First-principles data

With DFT (PBEsol), we obtain for tetragonal Zr4VN4(110) in No. 87 (d_slab = 9.8 Å) a DOS near EF (about ±0.2 eV) of 0.451 states/eV per atom.